According to r2SCAN meta-GGA, In2Nb3ScC2 [P3m1] has an imaginary part of the interband dielectric function at 3 eV of 19 and an imaginary part of the interband dielectric function at 5 eV of 11.
According to r2SCAN meta-GGA, CuPtNb6 [Pm-3] has an imaginary part of the interband dielectric function at 0.5 eV of 119, an imaginary part of the interband dielectric function at 0.75 eV of 95, an imaginary part of the interband dielectric function at 1 eV of 63, an imaginary part of the interband dielectric function at 1.25 eV of 58, an imaginary part of the interband dielectric function at 1.5 eV of 48 and an imaginary part of the interband dielectric function at 2 eV of 30.
At the r2SCAN meta-GGA level, InZnAg2S4 [I-4] shows an imaginary part of the interband dielectric function at 3 eV of 0.91 and an imaginary part of the interband dielectric function at 5 eV of 4.8.
According to r2SCAN+rVV10, AlBa2 [I4/mmm] has an imaginary part of the interband dielectric function at 3 eV of 5.7 and an imaginary part of the interband dielectric function at 5 eV of 3.0.
According to r2SCAN meta-GGA, Cu2TbLiP2 [P-3m1] has an imaginary part of the interband dielectric function at 0.5 eV of 2.2, an imaginary part of the interband dielectric function at 0.75 eV of 8.4, an imaginary part of the interband dielectric function at 1 eV of 11, an imaginary part of the interband dielectric function at 1.25 eV of 16, an imaginary part of the interband dielectric function at 1.5 eV of 16 and an imaginary part of the interband dielectric function at 2 eV of 15.
At the r2SCAN meta-GGA level, FeSc6Sb2 [P-62m] shows an imaginary part of the interband dielectric function at 0.5 eV of 41, an imaginary part of the interband dielectric function at 0.75 eV of 33, an imaginary part of the interband dielectric function at 1 eV of 29, an imaginary part of the interband dielectric function at 1.25 eV of 25, an imaginary part of the interband dielectric function at 1.5 eV of 20 and an imaginary part of the interband dielectric function at 2 eV of 14.
At the r2SCAN meta-GGA level, Sn2Ni2Th [P4/nmm] shows an imaginary part of the interband dielectric function at 3 eV of 12 and an imaginary part of the interband dielectric function at 5 eV of 9.4.
According to r2SCAN meta-GGA, Y2Rh9B6 [P6/mmm] has an imaginary part of the interband dielectric function at 3 eV of 11 and an imaginary part of the interband dielectric function at 5 eV of 9.2.
At the r2SCAN+U level, Nb2Ti2SrO6 [P4/mmm] shows an imaginary part of the interband dielectric function at 3 eV of 6.9 and an imaginary part of the interband dielectric function at 5 eV of 5.4.
At the r2SCAN meta-GGA level, NiFe2 [P-3m1] shows an imaginary part of the interband dielectric function at 0.5 eV of 33, an imaginary part of the interband dielectric function at 0.75 eV of 23, an imaginary part of the interband dielectric function at 1 eV of 17, an imaginary part of the interband dielectric function at 1.25 eV of 19, an imaginary part of the interband dielectric function at 1.5 eV of 26 and an imaginary part of the interband dielectric function at 2 eV of 20.
According to r2SCAN meta-GGA, Ga2Au2MgY [P-3m1] has an imaginary part of the interband dielectric function at 3 eV of 12 and an imaginary part of the interband dielectric function at 5 eV of 7.4.
According to r2SCAN meta-GGA, Sn4ZnIr3Sr2 [P-4m2] has an imaginary part of the interband dielectric function at 3 eV of 6.8 and an imaginary part of the interband dielectric function at 5 eV of 7.1.
At the r2SCAN meta-GGA level, SrPd2Ge [Pnma] shows an imaginary part of the interband dielectric function at 0.5 eV of 55, an imaginary part of the interband dielectric function at 0.75 eV of 30, an imaginary part of the interband dielectric function at 1 eV of 20, an imaginary part of the interband dielectric function at 1.25 eV of 15, an imaginary part of the interband dielectric function at 1.5 eV of 14 and an imaginary part of the interband dielectric function at 2 eV of 15.
According to r2SCAN meta-GGA, Pt5Ge [C2/m] has an imaginary part of the interband dielectric function at 0.5 eV of 98, an imaginary part of the interband dielectric function at 0.75 eV of 74, an imaginary part of the interband dielectric function at 1 eV of 61, an imaginary part of the interband dielectric function at 1.25 eV of 51, an imaginary part of the interband dielectric function at 1.5 eV of 41 and an imaginary part of the interband dielectric function at 2 eV of 25.
According to r2SCAN meta-GGA, Al11RhCa [C2/m] has an imaginary part of the interband dielectric function at 0.5 eV of 146, an imaginary part of the interband dielectric function at 0.75 eV of 97, an imaginary part of the interband dielectric function at 1 eV of 65, an imaginary part of the interband dielectric function at 1.25 eV of 51, an imaginary part of the interband dielectric function at 1.5 eV of 42 and an imaginary part of the interband dielectric function at 2 eV of 30.
At the r2SCAN meta-GGA level, Ba4Mg3Ga [P4/mmm] shows an imaginary part of the interband dielectric function at 0.5 eV of 62, an imaginary part of the interband dielectric function at 0.75 eV of 43, an imaginary part of the interband dielectric function at 1 eV of 20, an imaginary part of the interband dielectric function at 1.25 eV of 15, an imaginary part of the interband dielectric function at 1.5 eV of 12 and an imaginary part of the interband dielectric function at 2 eV of 13.
According to r2SCAN meta-GGA, Pd6Ca2P3 [P-62m] has an imaginary part of the interband dielectric function at 0.5 eV of 41, an imaginary part of the interband dielectric function at 0.75 eV of 34, an imaginary part of the interband dielectric function at 1 eV of 25, an imaginary part of the interband dielectric function at 1.25 eV of 30, an imaginary part of the interband dielectric function at 1.5 eV of 24 and an imaginary part of the interband dielectric function at 2 eV of 17.
According to r2SCAN meta-GGA, CaMg2Rh [Cmcm] has an imaginary part of the interband dielectric function at 3 eV of 8.0 and an imaginary part of the interband dielectric function at 5 eV of 3.1.
According to r2SCAN meta-GGA, MnCrAs [P4/nmm] has an imaginary part of the interband dielectric function at 0.5 eV of 15, an imaginary part of the interband dielectric function at 0.75 eV of 15, an imaginary part of the interband dielectric function at 1 eV of 23, an imaginary part of the interband dielectric function at 1.25 eV of 22, an imaginary part of the interband dielectric function at 1.5 eV of 22 and an imaginary part of the interband dielectric function at 2 eV of 15.
At the r2SCAN meta-GGA level, GaZn2Ru [P2_1/m] shows an imaginary part of the interband dielectric function at 3 eV of 13 and an imaginary part of the interband dielectric function at 5 eV of 15.
According to r2SCAN meta-GGA, Sc3Y5S8 [R-3m] has an imaginary part of the interband dielectric function at 3 eV of 1.2 and an imaginary part of the interband dielectric function at 5 eV of 3.8.
According to r2SCAN meta-GGA, Zn3Rh4Si [I4/mmm] has an imaginary part of the interband dielectric function at 3 eV of 12 and an imaginary part of the interband dielectric function at 5 eV of 4.7.
According to r2SCAN meta-GGA, Cu5BaAs3 [Cmcm] has an imaginary part of the interband dielectric function at 3 eV of 14 and an imaginary part of the interband dielectric function at 5 eV of 7.8.
At the r2SCAN meta-GGA level, Hf3Ru3Ge2Si [P-62m] shows an imaginary part of the interband dielectric function at 0.5 eV of 14, an imaginary part of the interband dielectric function at 0.75 eV of 22, an imaginary part of the interband dielectric function at 1 eV of 16, an imaginary part of the interband dielectric function at 1.25 eV of 17, an imaginary part of the interband dielectric function at 1.5 eV of 15 and an imaginary part of the interband dielectric function at 2 eV of 22.
According to r2SCAN meta-GGA, BaPt2Si2 [Fddd] has an imaginary part of the interband dielectric function at 3 eV of 5.3 and an imaginary part of the interband dielectric function at 5 eV of 6.1.
According to r2SCAN meta-GGA, Sn2Au15Ba2 [R-3m] has an imaginary part of the interband dielectric function at 3 eV of 9.7 and an imaginary part of the interband dielectric function at 5 eV of 5.5.
At the r2SCAN meta-GGA level, CuRh3Sr2As4 [P-4m2] shows an imaginary part of the interband dielectric function at 0.5 eV of 69, an imaginary part of the interband dielectric function at 0.75 eV of 42, an imaginary part of the interband dielectric function at 1 eV of 27, an imaginary part of the interband dielectric function at 1.25 eV of 19, an imaginary part of the interband dielectric function at 1.5 eV of 16 and an imaginary part of the interband dielectric function at 2 eV of 7.9.
According to r2SCAN meta-GGA, BaPd2In5 [Immm] has an imaginary part of the interband dielectric function at 3 eV of 8.7 and an imaginary part of the interband dielectric function at 5 eV of 4.8.
At the r2SCAN meta-GGA level, Ga5Ni2La4 [P2/m] shows an imaginary part of the interband dielectric function at 3 eV of 11 and an imaginary part of the interband dielectric function at 5 eV of 6.9.
At the r2SCAN meta-GGA level, Sn2Mg [Fddd] shows an imaginary part of the interband dielectric function at 3 eV of 9.5 and an imaginary part of the interband dielectric function at 5 eV of 1.8.
According to r2SCAN meta-GGA, Zn5Rh [Immm] has an imaginary part of the interband dielectric function at 0.5 eV of 16, an imaginary part of the interband dielectric function at 0.75 eV of 26, an imaginary part of the interband dielectric function at 1 eV of 35, an imaginary part of the interband dielectric function at 1.25 eV of 19, an imaginary part of the interband dielectric function at 1.5 eV of 15 and an imaginary part of the interband dielectric function at 2 eV of 16.
At the r2SCAN meta-GGA level, Pt3Ca2Si [R-3m] shows an imaginary part of the interband dielectric function at 3 eV of 8.4 and an imaginary part of the interband dielectric function at 5 eV of 5.5.